Calculated properties

Formula; Space group; Functional; Remark; Result
Hf4GaAlC2; P-6m2; DFT-r2SCAN; -; net moment per formula unit 0.00 μB
tetragonal Na₂BH₄Br; #88; r2SCAN+rVV10; -; total magnetic moment 0.00 μB/formula unit
kusachiite (copper bismuth oxide); -; r2SCAN+U; -; magnetic moment per formula unit 0.00 μB
orthorhombic HgAg₂GeSeS₃; #31; r2SCAN+rVV10; -; magnetic moment per formula unit 0.00 μB
monoclinic strontium hafnium vanadium nitride Sr₈Hf₇VN₁₆; #12; DFT-PBEsol; -; net moment 0.00 μB/formula unit
monoclinic NiP₄O₁₁ (nickel ultraphosphate); #14; r2SCAN+U+rVV10; the magnetic order is undecided; net magnetic moment 2.00 μB/formula unit
TiSiGeNbO8; I-4m2; DFT-PBEsol; another spin order may be lower; net moment 1.00 μB/formula unit
orthorhombic CsTaO₅H₄; #44; DFT-r2SCAN; -; M_tot 0.00 μB per formula unit
tetragonal AlGaZnGeN₄; #82; DFT-r2SCAN; -; net moment 0.00 μB/formula unit
tetragonal magnesium iron gallium sulfide MgFeGaS₄; #82; DFT-r2SCAN; -; net moment 0.00 μB/formula unit
CuHgSCl; Pmc21; r2SCAN+D4; -; magnetic moment 0.00 μB/formula unit
orthorhombic niobium rhenium boride NbRe₂B; #63; DFT-r2SCAN; -; net magnetic moment per f.u. 0.00 μ_B
tetragonal ScCoSr₂PO₃; #129; DFT-r2SCAN; the magnetic order is undecided; magnetic moment 0.62 μB/formula unit
tetragonal In₆CdMg₂Ge₃P₁₂; #121; DFT-r2SCAN; -; total magnetic moment per formula unit 0.00 μB
hexagonal silver fluoride Ag₃F₂; #193; DFT-HSE06; -; total magnetic moment per formula unit 0.00 μB
rhombohedral Bi₂SF₄; #160; r2SCAN+rVV10; -; magnetic moment 0.00 μB/formula unit
triclinic Ni₃P₄O₁₄; #1; r2SCAN+U; -; net magnetic moment per f.u. 0.00 μ_B
monoclinic lithium iron cobalt oxide Li₃FeCo₂O₆; #12; PBE+U; -; M_tot 5.00 μB per formula unit
hexagonal Eu₄N₂BrCl; #187; DFT-r2SCAN; -; total magnetic moment 28.0 μB/formula unit
cubic cesium cobalt fluoride Cs₃CoF₆; #225; DFT-HSE06; not the ground state; net magnetic moment per f.u. 4.0 μ_B
tetragonal silver praseodymium oxide Ag₂PrO₄; #88; DFT-PBE; 4f moments left out; total magnetic moment per formula unit 0.69 μB
orthorhombic calcium molybdenum oxide CaMoO₃; #74; DFT-r2SCAN; -; total magnetic moment 0.00 μB/formula unit
LaCdAsO; P4/nmm; DFT-r2SCAN; -; total spin moment 0.00 μB/formula unit
Nb4SiC2; Cmcm; DFT-r2SCAN; -; net magnetic moment 0.00 μB per formula unit